Calculated properties

VO<sub>2</sub> (space group #129), double counting: following, bands: r2scan, kelvin: 600
functional: r2SCAN+DMFT at 600 K, paramagnetic
largest long-lived local moment along one axis in paramagnetic DMFT: 1.00 μ_B
largest single-axis instantaneous local moment from dynamical mean-field theory: 1.59 μ_B